First-principles data

Ca2BiAs (calcium bismuth arsenide) (space group P4/mmm, #123) / r2SCAN+rVV10 / states at the Fermi level per eV per atom of its element (Ca 3d): 0.17 / states at the Fermi level per eV per atom of its element (Bi 6s): 0.023 / states at the Fermi level per eV per atom of its element (Bi 6p): 0.39 / states at the Fermi level per eV per atom of its element (As 4s): 0.012 / states at the Fermi level per eV per atom of its element (As 4p): 0.78
Mg-Ga compound MgGa8 (space group I4/mmm, #139) / DFT (r2SCAN) / states at the Fermi level per eV per atom of its element (Ga 4s): 0.12 / states at the Fermi level per eV per atom of its element (Ga 4p): 0.25
Y-Sc-Fe compound Y3ScFe8 (space group R3m, #160) / DFT (r2SCAN) / states at the Fermi level per eV per atom of its element (Y 4d): 0.72 / states at the Fermi level per eV per atom of its element (Sc 3d): 0.94 / states at the Fermi level per eV per atom of its element (Fe 3d): 0.86
LaMg5Zn2 (space group Immm) / DFT (r2SCAN) / states at the Fermi level per eV per atom of its element (La 5d): 1.15 / states at the Fermi level per eV per atom of its element (La 4f): 0.098 / states at the Fermi level per eV per atom of its element (Zn 3d): 0.005